Computed values

[DD-r2SCANH with spin-orbit coupling] rhombohedral Au₃Cs₃Sb₂ (space group R3̄m): excess of the least direct gap over the band gap by DD-r2SCANH = 0.22 eV
[r²SCAN] tetragonal CoFe₇N (space group I4̄m2): formation energy = -0.07 eV per atom